Rb2PtH3At3 [P31m] / r2SCAN, static, by perturbation theory / static powder SHG coefficient 8.99 pm/V / static second-harmonic d coefficient for like polarizations in the most favorable direction 18.07 pm/V
GaSbO3 [R3m, no. 160] / r2SCAN, static, by perturbation theory / static powder SHG coefficient 8.03 pm/V / maximum static SHG coefficient for parallel polarizations 10.89 pm/V